First-principles data

| Compound | Theory | Calculated electronic band gap [eV] | experiment |
|---|---|---|---|
| zinc-blende CdTe | HSE06+D3(BJ) | 1.6 | band gap = 1.45 eV (bulk) |